Calculated properties

Formula & Space group & Functional & Result \\
\hline
cubic Rb$_2$S & - & PET-MAD-S 1.6 (machine-learned potential) & volume of the unit cell (Z = 4) 466.5 Å³ \\
Hf3Ti4Bi2 & C2/m & r2SCAN meta-GGA & volume of the unit cell (Z = 2) 370.6 Å³ \\
USiO$_4$ & I4$_1$/amd & r2SCAN meta-GGA & volume of the unit cell 305.8 Å³; number of formula units Z 4 \\
ScInSe$_2$ & P-3m1 & PET-MAD-S 1.6 (machine-learned potential) & volume of the unit cell (Z = 1) 104.2 Å³ \\